Computed values

We ran G0W0 from r²SCAN on tetragonal Rb$_2$NiO$_2$ in I4/mmm (start: r²SCAN) and found that its QP gap E$_g$ from r2SCAN-based G0W0 is 4.04 eV, its G0W0/r2SCAN lowest spin-allowed direct bandgap is 4.05 eV, its CBM spin splitting (G0W0, r²SCAN starting point) is 0.00 eV and its valence band edge spin splitting (G0W0 on r2SCAN) is 0.00 eV.
When monoclinic Mn$_5$O$_8$ in C2/m (start: r²SCAN) is calculated with G0W0 from r²SCAN, the QP gap E$_g$ from r2SCAN-based G0W0 is 1.68 eV, the G0W0/r2SCAN lowest spin-allowed direct bandgap is 1.90 eV, the CBM spin splitting (G0W0, r²SCAN starting point) is 0.00 eV and the valence band edge spin splitting (G0W0 on r2SCAN) is 0.00 eV.